{"formula": "Ti5Cu3", "sg": "P-4m2", "xc": "PBEsol+DMFT", "Sommerfeld parameter γ [mJ/(mol K²)]": 42.400}